Computed values

r²SCAN run on orthorhombic SrMg5Zn3 [Cmcm] finished: electrons per atom (filled shells, Zn 3d) = 10, band centre from the Fermi level (filled shells, Zn 3d) = -7.42 eV